We ran r²SCAN on the sodium thallium nitride NaTlN in C2/m, #12 and found that its unscreened free-electron (Drude) plasma energy is 4.05 eV, its lowest bare plasma energy over all polarisations is 2.44 eV, its lowest-energy plasmon is 7.61 eV, its localised surface plasmon Q factor (−ε1/ε2) for 633 nm light is 0.75 and its percentage of solar radiation absorbed by an opaque slab is 37 %.
We ran r²SCAN on the Hf-Ta-Ga compound HfTaGa6 in P4/mmm, #123 and found that its unscreened free-electron (Drude) plasma energy is 3.66 eV, its lowest bare plasma energy over all polarisations is 3.25 eV, its lowest-energy plasmon is 15.77 eV, its percentage of solar radiation absorbed by an opaque slab is 46 %, its luminous transmittance of a 10 nm thick film is 14 % and its width of the hyperbolic frequency range is 0.00 eV.
We ran r²SCAN on the Mg-Hf-Pd compound Mg3HfPd4 in I4/mmm, #139 and found that its unscreened free-electron (Drude) plasma energy is 5.90 eV, its lowest bare plasma energy over all polarisations is 5.81 eV, its lowest-energy plasmon is 11.87 eV, its localised surface plasmon Q factor (−ε1/ε2) for 633 nm light is 0.63, its percentage of solar radiation absorbed by an opaque slab is 33 % and its luminous transmittance of a 10 nm thick film is 42 %.
When the Nb-Rh-Pd-Pt compound NbRhPdPt in I-4m2, #119 is calculated with r²SCAN, the unscreened free-electron (Drude) plasma energy is 4.72 eV, the lowest bare plasma energy over all polarisations is 4.66 eV, the lowest-energy plasmon is 23.35 eV, the percentage of solar radiation absorbed by an opaque slab is 40 %, the luminous transmittance of a 10 nm thick film is 14 % and the width of the hyperbolic frequency range is 0.00 eV.
When the Ba-Pd-Pt-Ga compound BaPdPtGa2 in P4/nmm, #129 is calculated with r²SCAN, the unscreened free-electron (Drude) plasma energy is 4.50 eV, the lowest bare plasma energy over all polarisations is 2.65 eV, the lowest-energy plasmon is 11.75 eV, the localised surface plasmon Q factor (−ε1/ε2) for 633 nm light is 0.60, the percentage of solar radiation absorbed by an opaque slab is 36 % and the luminous transmittance of a 10 nm thick film is 35 %.
We ran r²SCAN on the Ba-Au-Al compound Ba2Au5Al5 in Amm2, #38 and found that its unscreened free-electron (Drude) plasma energy is 3.03 eV, its lowest bare plasma energy over all polarisations is 2.84 eV, its lowest-energy plasmon is 10.62 eV, its localised surface plasmon Q factor (−ε1/ε2) for 633 nm light is 0.09, its percentage of solar radiation absorbed by an opaque slab is 42 % and its luminous transmittance of a 10 nm thick film is 23 %.
We ran r²SCAN on CaCo2Ga9 in P6/mmm and found that its unscreened free-electron (Drude) plasma energy is 3.48 eV, its lowest bare plasma energy over all polarisations is 3.27 eV, its lowest-energy plasmon is 14.50 eV, its percentage of solar radiation absorbed by an opaque slab is 42 %, its luminous transmittance of a 10 nm thick film is 13 % and its width of the hyperbolic frequency range is 0.00 eV.
When SrMg2Au2In in P-3m1 is calculated with r²SCAN, the unscreened free-electron (Drude) plasma energy is 5.08 eV, the lowest bare plasma energy over all polarisations is 3.56 eV, the lowest-energy plasmon is 9.23 eV, the localised surface plasmon Q factor (−ε1/ε2) for 633 nm light is 0.16, the percentage of solar radiation absorbed by an opaque slab is 32 % and the luminous transmittance of a 10 nm thick film is 20 %.
We ran r²SCAN on the yttrium magnesium silicide Y4Mg7Si6 in C2/m, #12 and found that its unscreened free-electron (Drude) plasma energy is 2.35 eV, its lowest bare plasma energy over all polarisations is 1.73 eV, its lowest-energy plasmon is 14.10 eV, its percentage of solar radiation absorbed by an opaque slab is 51 %, its luminous transmittance of a 10 nm thick film is 23 % and its width of the hyperbolic frequency range is 0.00 eV.
We ran r²SCAN on Y3Mg3CuAgGa in P-6 and found that its unscreened free-electron (Drude) plasma energy is 3.05 eV, its lowest bare plasma energy over all polarisations is 2.62 eV, its lowest-energy plasmon is 12.26 eV, its localised surface plasmon Q factor (−ε1/ε2) for 633 nm light is 0.45, its percentage of solar radiation absorbed by an opaque slab is 36 % and its luminous transmittance of a 10 nm thick film is 27 %.
We ran r²SCAN on the Ba-Ag-Al compound BaAg4Al6 in P-6m2, #187 and found that its unscreened free-electron (Drude) plasma energy is 4.44 eV, its lowest bare plasma energy over all polarisations is 3.81 eV, its lowest-energy plasmon is 12.22 eV, its localised surface plasmon Q factor (−ε1/ε2) for 633 nm light is 0.58, its percentage of solar radiation absorbed by an opaque slab is 31 % and its luminous transmittance of a 10 nm thick film is 21 %.
When the Li-Mg-In compound LiMg2In3 in Cmmm, #65 is calculated with r²SCAN, the unscreened free-electron (Drude) plasma energy is 7.99 eV, the lowest bare plasma energy over all polarisations is 7.40 eV, the lowest-energy plasmon is 11.44 eV, the localised surface plasmon Q factor (−ε1/ε2) for 633 nm light is 0.91, the percentage of solar radiation absorbed by an opaque slab is 20 % and the luminous transmittance of a 10 nm thick film is 21 %.
We ran r²SCAN on the Pd-Ag-Zn compound PdAg2Zn in P4/mmm, #123 and found that its unscreened free-electron (Drude) plasma energy is 6.18 eV, its lowest bare plasma energy over all polarisations is 4.78 eV, its localised surface plasmon Q factor (−ε1/ε2) for 633 nm light is 0.72, its percentage of solar radiation absorbed by an opaque slab is 31 %, its luminous transmittance of a 10 nm thick film is 32 % and its width of the hyperbolic frequency range is 0.00 eV.
When Sc3Pd4Ga2 in C2/m is calculated with r²SCAN, the unscreened free-electron (Drude) plasma energy is 3.39 eV, the lowest bare plasma energy over all polarisations is 2.49 eV, the lowest-energy plasmon is 12.56 eV, the localised surface plasmon Q factor (−ε1/ε2) for 633 nm light is 0.30, the percentage of solar radiation absorbed by an opaque slab is 43 % and the luminous transmittance of a 10 nm thick film is 40 %.
We ran r²SCAN on the Fe-Ni compound Fe7Ni in Im-3m, #229 and found that its unscreened free-electron (Drude) plasma energy is 5.92 eV, its lowest-energy plasmon is 7.11 eV, its localised surface plasmon Q factor (−ε1/ε2) for 633 nm light is 0.19, its percentage of solar radiation absorbed by an opaque slab is 37 %, its luminous transmittance of a 10 nm thick film is 24 % and its average interband contribution to Im(ε) in the 800–2500 nm range is 31.
When YPt3Al2 in P63/mmc is calculated with r²SCAN, the unscreened free-electron (Drude) plasma energy is 4.99 eV, the lowest bare plasma energy over all polarisations is 4.36 eV, the lowest-energy plasmon is 16.61 eV, the localised surface plasmon Q factor (−ε1/ε2) for 633 nm light is 0.30, the percentage of solar radiation absorbed by an opaque slab is 41 % and the luminous transmittance of a 10 nm thick film is 39 %.
When the neodymium osmium silicide NdOs2Si2 in I4/mmm, #139 is calculated with r²SCAN, the unscreened free-electron (Drude) plasma energy is 4.75 eV, the lowest bare plasma energy over all polarisations is 4.07 eV, the percentage of solar radiation absorbed by an opaque slab is 49 %, the luminous transmittance of a 10 nm thick film is 41 % and the average interband contribution to Im(ε) in the 800–2500 nm range is 22.
When the Sr-Zn-In compound Sr4Zn3In in Pmm2, #25 is calculated with r²SCAN, the unscreened free-electron (Drude) plasma energy is 3.48 eV, the lowest bare plasma energy over all polarisations is 1.98 eV, the lowest-energy plasmon is 10.25 eV, the localised surface plasmon Q factor (−ε1/ε2) for 633 nm light is 0.80, the percentage of solar radiation absorbed by an opaque slab is 38 % and the luminous transmittance of a 10 nm thick film is 47 %.
When the Sr-Ca-Pd compound SrCaPd2 in Fm-3m, #225 is calculated with r²SCAN, the unscreened free-electron (Drude) plasma energy is 3.96 eV, the lowest-energy plasmon is 9.53 eV, the localised surface plasmon Q factor (−ε1/ε2) for 633 nm light is 1.0, the percentage of solar radiation absorbed by an opaque slab is 37 %, the luminous transmittance of a 10 nm thick film is 43 % and the average interband contribution to Im(ε) in the 800–2500 nm range is 34.
When Fe4Ni2GeSi in P-4m2, #115 is calculated with r²SCAN, the unscreened free-electron (Drude) plasma energy is 5.97 eV, the lowest-energy plasmon is 18.19 eV, the localised surface plasmon Q factor (−ε1/ε2) for 633 nm light is 0.03, the percentage of solar radiation absorbed by an opaque slab is 42 %, the luminous transmittance of a 10 nm thick film is 27 % and the width of the hyperbolic frequency range is 0.00 eV.
When LaGe5 in Immm is calculated with r²SCAN, the unscreened free-electron (Drude) plasma energy is 6.20 eV, the lowest bare plasma energy over all polarisations is 4.66 eV, the lowest-energy plasmon is 15.11 eV, the localised surface plasmon Q factor (−ε1/ε2) for 633 nm light is 0.33, the percentage of solar radiation absorbed by an opaque slab is 32 % and the luminous transmittance of a 10 nm thick film is 14 %.
When the Ba-Au-In-Sn compound Ba2AuIn3Sn4 in P-4m2, #115 is calculated with r²SCAN, the unscreened free-electron (Drude) plasma energy is 4.52 eV, the lowest bare plasma energy over all polarisations is 1.68 eV, the lowest-energy plasmon is 10.85 eV, the localised surface plasmon Q factor (−ε1/ε2) for 633 nm light is 0.15, the percentage of solar radiation absorbed by an opaque slab is 39 % and the luminous transmittance of a 10 nm thick film is 21 %.
When NdRh3Si2 in P6/mmm is calculated with r²SCAN, the unscreened free-electron (Drude) plasma energy is 5.16 eV, the lowest bare plasma energy over all polarisations is 2.94 eV, the lowest-energy plasmon is 18.01 eV, the percentage of solar radiation absorbed by an opaque slab is 39 %, the luminous transmittance of a 10 nm thick film is 26 % and the width of the hyperbolic frequency range is 0.23 eV.
We ran r²SCAN on the Sr-Mg-Ga-Al compound SrMg2Ga4Al in R-3m, #166 and found that its unscreened free-electron (Drude) plasma energy is 5.67 eV, its lowest bare plasma energy over all polarisations is 2.79 eV, its lowest-energy plasmon is 12.49 eV, its localised surface plasmon Q factor (−ε1/ε2) for 633 nm light is 0.59, its percentage of solar radiation absorbed by an opaque slab is 25 % and its luminous transmittance of a 10 nm thick film is 16 %.
We ran r²SCAN on the yttrium nickel silicide Y3Ni2Si3 in Cmcm, #63 and found that its unscreened free-electron (Drude) plasma energy is 2.59 eV, its lowest bare plasma energy over all polarisations is 2.04 eV, its lowest-energy plasmon is 15.63 eV, its percentage of solar radiation absorbed by an opaque slab is 51 %, its luminous transmittance of a 10 nm thick film is 29 % and its width of the hyperbolic frequency range is 0.00 eV.
When the hafnium platinum silicide Hf3Pt2Si3 in Cmcm, #63 is calculated with r²SCAN, the unscreened free-electron (Drude) plasma energy is 3.41 eV, the lowest bare plasma energy over all polarisations is 2.91 eV, the lowest-energy plasmon is 19.47 eV, the percentage of solar radiation absorbed by an opaque slab is 49 %, the luminous transmittance of a 10 nm thick film is 25 % and the width of the hyperbolic frequency range is 0.00 eV.
We ran r²SCAN on Ca3Ni4Al4 in I-43m and found that its unscreened free-electron (Drude) plasma energy is 2.85 eV, its lowest-energy plasmon is 12.89 eV, its localised surface plasmon Q factor (−ε1/ε2) for 633 nm light is 0.29, its percentage of solar radiation absorbed by an opaque slab is 40 %, its luminous transmittance of a 10 nm thick film is 38 % and its average interband contribution to Im(ε) in the 800–2500 nm range is 48.
When the manganese tin antimonide MnSnSb in Fmmm, #69 is calculated with r²SCAN, the unscreened free-electron (Drude) plasma energy is 4.17 eV, the lowest bare plasma energy over all polarisations is 3.75 eV, the lowest-energy plasmon is 15.48 eV, the localised surface plasmon Q factor (−ε1/ε2) for 633 nm light is 0.37, the percentage of solar radiation absorbed by an opaque slab is 32 % and the luminous transmittance of a 10 nm thick film is 15 %.
When the Y-In-Sn compound Y2In9Sn in P4/mmm, #123 is calculated with r²SCAN, the unscreened free-electron (Drude) plasma energy is 5.33 eV, the lowest bare plasma energy over all polarisations is 5.20 eV, the lowest-energy plasmon is 11.92 eV, the localised surface plasmon Q factor (−ε1/ε2) for 633 nm light is 1.1, the percentage of solar radiation absorbed by an opaque slab is 21 % and the luminous transmittance of a 10 nm thick film is 16 %.
When Ca2Zn2Ge3 in Cmcm is calculated with r²SCAN, the unscreened free-electron (Drude) plasma energy is 2.80 eV, the lowest bare plasma energy over all polarisations is 1.99 eV, the lowest-energy plasmon is 14.05 eV, the percentage of solar radiation absorbed by an opaque slab is 47 %, the luminous transmittance of a 10 nm thick film is 20 % and the width of the hyperbolic frequency range is 0.00 eV.
We ran r²SCAN on the holmium iron boride HoFe2B2 in I4/mmm, #139 and found that its unscreened free-electron (Drude) plasma energy is 3.95 eV, its lowest bare plasma energy over all polarisations is 3.52 eV, its lowest-energy plasmon is 18.65 eV, its percentage of solar radiation absorbed by an opaque slab is 46 %, its luminous transmittance of a 10 nm thick film is 23 % and its width of the hyperbolic frequency range is 0.00 eV.
We ran r²SCAN on the cobalt platinum telluride Co2PtTe4 in Fd-3m, #227 and found that its unscreened free-electron (Drude) plasma energy is 2.83 eV, its lowest-energy plasmon is 4.64 eV, its spectral width of the transmission window above the plasmon is 0.00 eV, its percentage of solar radiation absorbed by an opaque slab is 48 %, its luminous transmittance of a 10 nm thick film is 25 % and its average interband contribution to Im(ε) in the 800–2500 nm range is 26.